According to r2SCAN+rVV10, CuWTi₂ in Fm-3m, no. 225 has a unit-cell volume (16 atoms) of 238.6 Å³.
At the r2SCAN meta-GGA level, VNbSi₂As₂ in P4mm, no. 99 shows a volume of the unit cell of 91.44 Å³ and a number of formula units Z of 1.
At the HSE06 hybrid DFT level, Zr₇HfC₄As in R3m, no. 160 shows a volume of the unit cell (hexagonal axes, 39 atoms) of 682.5 Å³.
At the r2SCAN meta-GGA level, Zr₉Li₁₇N₁₇ in Cm, no. 8 shows a volume of the conventional unit cell of 912.5 Å³, a number of formula units Z of 2 and a volume per atom of 10.61 Å³.
At the r2SCAN meta-GGA level, Sc₂TeO₆ in P4₂/mnm, no. 136 shows a conventional cell volume of 212.4 Å³ and a number of atoms in the cell of 18.
According to DFT (PBEsol), AuRb₂Cl in P4/mmm, no. 123 has a cell volume (4 atoms) of 123.8 Å³ and a volume per atom of 30.96 Å³.
At the HSE06 hybrid DFT level, TiRuAl2 in F-43m shows a cell volume of 225.9 Å³, a number of atoms in the cell of 16 and a volume per atom of 14.12 Å³.
At the PET-OMat-S (machine-learned potential) level, ZrHfRu in I4mm shows a conventional cell volume (6 atoms) of 113.4 Å³.
According to PET-OMat-S (machine-learned potential), CdAl2 in Fm-3m has a unit-cell volume (Z = 4) of 258.4 Å³.
According to PET-OMat-S (machine-learned potential), NiCoMoSi₆ in Imm2, no. 44 has a unit cell volume of 252.4 Å³ and a number of formula units Z of 2.
At the PET-OMAD-S (machine-learned potential) level, VLi₃Te₄ in P-43m, no. 215 shows a unit cell volume (8 atoms) of 276.8 Å³.
According to DFT (PBEsol), SrO₂ in C2/c, no. 15 has a unit cell volume (12 atoms) of 178.2 Å³.
At the DFT (PBEsol) level, AlCo₃W₂ in P4/mmm, no. 123 shows a unit cell volume of 73.18 Å³ and a number of formula units Z of 1.
According to HSE06 hybrid DFT, KBa2O6I in R-3 has a conventional cell volume (hexagonal axes, 30 atoms) of 490.1 Å³.
According to PET-OMat-S (machine-learned potential), PdTa₂ in Fmmm, no. 69 has a unit cell volume of 205.1 Å³, a number of formula units Z of 4 and a volume per atom of 17.09 Å³.
At the MACE-MPA-0+D3(BJ) (machine-learned potential) level, ZnCdTeSe in R3m, no. 160 shows a conventional cell volume (hexagonal axes) of 344.1 Å³ and a number of formula units Z of 3.
According to r2SCAN meta-GGA, wurtzite ZnTe in P6₃mc, no. 186 has a volume of the unit cell of 114.3 Å³ and a number of atoms in the cell of 4.
According to mBEEF, L12 Cu₃Pt has a unit cell volume (4 atoms) of 49.35 Å³.
According to r2SCAN meta-GGA, Ta₃TiN₆ in Cmcm, no. 63 has a unit cell volume of 490.4 Å³, a number of atoms in the cell of 40 and a volume per atom of 12.26 Å³.
At the rev-vdW-DF2 level, Sn₂K₂S₅ in C2/c, no. 15 shows a cell volume (36 atoms) of 951.5 Å³.
According to PET-MAD-S 1.6 (machine-learned potential), Y₄Te₃Se₅ in Fmm2, no. 42 has a unit-cell volume (48 atoms) of 1211 Å³ and a volume per atom of 25.23 Å³.
At the rVV10 level, C₅H₃ClN₂O₂ in P1, no. 1 shows a unit cell volume of 145.7 Å³, a number of formula units Z of 1 and a volume per atom of 11.21 Å³.
At the PET-MAD-S 1.6 (machine-learned potential) level, GaMgZn₂Sr in I4mm, no. 107 shows a cell volume of 220.6 Å³ and a number of formula units Z of 2.
According to r2SCAN meta-GGA, K3Cu2MgF9 in P4/nbm has a unit cell volume (30 atoms) of 390.6 Å³ and a volume per atom of 13.02 Å³.